Simulation summary

roquesite (CuInS2), pressurized to 4.5 GPa
functional: DFT-PBEsol
lowest optical phonon at the zone centre (negative if imaginary): 62.94 cm⁻¹
mean lattice thermal conductivity at 300 K: 9.731 W/(m K)
lattice thermal conductivity across the c axis at 300 K: 9.548 W/(m K)
lattice thermal conductivity along the c axis at 300 K: 10.10 W/(m K)
mean lattice thermal conductivity at 300 K with a single isotope of each element: 9.809 W/(m K)
experiment: CuInS2 (chalcopyrite, I-42d) at ambient pressure: thermal conductivity 0.037 W/(cm K)

VWO4 in Pbcn, #60
functional: r2SCAN+U
computed band gap: 0.00 eV

V3MoRu2 in Cmmm, #65
functional: DFT-r2SCAN
states at the Fermi level per eV per atom of its element (V 3d): 1.10
states at the Fermi level per eV per atom of its element (Mo 4d): 0.18
states at the Fermi level per eV per atom of its element (Ru 4d): 0.43

MgI2 in R-3m, #166, ultrathin sheet, number of layers: 2
functional: DFT (LDA)
mean electron mass: 0.39 electron masses

Ba4PdAs in P2/m
functional: r2SCAN+rVV10
elastic constant (C11): 19.4 GPa
elastic constant (C12): 7.5 GPa
elastic constant (C13): 9.0 GPa
elastic constant (C22): 29.5 GPa
elastic constant (C23): 9.4 GPa
elastic constant (C33): 28.3 GPa

ScTi2NiIr2Al3 in Amm2, #38
functional: DFT-r2SCAN
resistivity times mean free path along worst axis: 37.4 ×10⁻¹⁶ Ω m²

ZnInGeAs3 in Cm, #8, under biaxial strain of +1.5% in the (001) plane
functional: DFT-PBEsol
volume: 24.7 Å³ per atom

KTaS5 in P2_1/c, #14, substitutional arsenic on the sulfur site (AsS), crystallographic site 4e, x/a = 0.45, y/b = 0.08, z/c = 0.05
functional: r2SCAN with HSE06 band edges
zero phonon line (electron capture at charge 0): 1.25 eV
relaxation energy (electron capture at charge 0): 0.59 eV
mean phonon energy (electron capture at charge 0): 23 meV
lower bound on the Huang Rhys factor (electron capture at charge 0): 25.5
classical barrier to nonradiative capture (electron capture at charge 0): 0.18 eV
emission peak if radiative (electron capture at charge 0): 0.66 eV

Na3(HSO4)(SO4) in P21/c
functional: DFT-r2SCAN
computed band gap: 6.02 eV

Zr3Al4C6 in R-3m, #166, neutral missing carbon atom (VC), Wyckoff 6c, x = 0, y = 0, z = 0.19, carbon-rich
functional: DFT-r2SCAN
unrelaxed formation energy: 0.84 eV
change of net moment: 0.0 μB

Li3Sm2YTe6 in C2/m, #12
functional: r2SCAN+rVV10 shifted to the HSE06 gap
remark: 4f levels left out
computed onset above band gap: 1.28 eV
onset of direct absorption at 10 per μm: 2.78 eV
direct absorption at 589 nm: 0.00 per μm
efficiency of an ideal solar cell 0.5 μm thick by direct absorption: 4.5 %

Cs2(NH3)H2 in Cm
functional: r2SCAN shifted to the HSE06 gap
refractive index at 589 nm (at 34° from c): 1.66
refractive index at 589 nm (along b): 1.67
refractive index at 589 nm (at 40° from a): 1.68